Calculations on Al2NdGe2 (#164) with r²SCAN yield an electronic DOS at the Fermi energy of 0.31 per eV per atom.

Calculations on Sn6GaIn (#123) with r²SCAN yield an electronic DOS at the Fermi energy of 0.49 per eV per atom.

Calculations on GaAg8Mg2 (#12) with r²SCAN yield an electronic DOS at the Fermi energy of 0.27 per eV per atom.

With r²SCAN, we obtain for Zn2MoHf3 (#65) an electronic DOS at the Fermi energy of 0.76 per eV per atom.

Calculations on Y4Fe3IrSi4 (P-4m2) with r²SCAN yield an electronic DOS at the Fermi energy of 0.57 per eV per atom.

With r²SCAN, we obtain for LaCeMg2Hg4 (R-3m) an electronic DOS at the Fermi energy of 0.48 per eV per atom.

Calculations on Rh2MnTa (#139) with r²SCAN yield an electronic DOS at the Fermi energy of 0.21 per eV per atom.

Calculations on Mn2Co2NiPtAl2 (P-4m2) with r²SCAN yield an electronic DOS at the Fermi energy of 0.21 per eV per atom.